B3 BeTe by HSEsol → cell volume V 175.4 Å³, number of atoms in the cell 8, volume per atom 21.93 Å³
AlInN₂ (space group Pm) by PET-OMat-S (machine-learned potential) → volume of the unit cell 129.5 Å³, number of formula units Z 3
TaNi4Be2 (space group P42/mnm) by r2SCAN meta-GGA → conventional cell volume 148.0 Å³, number of formula units Z 2
Nb2MoCu (space group P4/mmm) by PET-OMat-S (machine-learned potential) → unit cell volume 64.64 Å³, number of formula units Z 1
Sc3In2GaN6 (space group P3m1) by r2SCAN+D3(BJ) → cell volume (12 atoms) 169.3 Å³, volume per atom 14.11 Å³
HgGa₂Se₃ (space group P2₁/m) by r2SCAN meta-GGA → conventional cell volume (Z = 2) 384.7 Å³
SrIn3Ga (space group I4mm) by r2SCAN meta-GGA → unit cell volume 269.2 Å³, number of atoms in the cell 10, volume per atom 26.92 Å³
ordered Zr₀.₅Ti₀.₅Si (space group Amm2) by DFT (PBEsol) → unit cell volume (8 atoms) 127.9 Å³
MnCuAl₅ (space group Cmc2₁) by r2SCAN meta-GGA → cell volume 411.3 Å³, number of formula units Z 4
ordered TiTa₀.₅Nb₀.₅Cu₄ (space group C2/m) by HSE06 hybrid DFT → cell volume 322.5 Å³, number of atoms in the cell 24
ordered Ta₀.₇₅Nb₀.₂₅Se₂ (space group R3̄m) by HSE06+D3(BJ) → unit cell volume (hexagonal axes, 36 atoms) 743.1 Å³, volume per atom 20.64 Å³
Rb₃MnO₃ (space group P2₁/c) by r2SCAN+U → unit-cell volume 569.5 Å³, number of atoms in the cell 28